{"formula": "Ba₂Sr₄Bi₃O₂", "sg": "I4/mmm, #139", "xc": "r2SCAN+rVV10", "shear modulus [GPa]": 17.6, "Young's modulus [GPa]": 45.7, "Poisson ratio": 0.30, "density [g/cm³]": 5.99, "hydrostatic bulk modulus [GPa]": 38.3, "universal anisotropy index": 1.3}
{"formula": "Ti₃Co₂Cd", "sg": "Fd3̄m, #227", "xc": "r²SCAN", "shear modulus [GPa]": 53, "Young's modulus [GPa]": 140}
{"formula": "Hf₄BN₃", "sg": "C2/m, #12", "xc": "r²SCAN", "shear modulus [GPa]": 179, "Young's modulus [GPa]": 433}
{"formula": "Nowotny–Juza LiMgAs", "xc": "r2SCAN+rVV10", "shear modulus [GPa]": 41, "Young's modulus [GPa]": 98}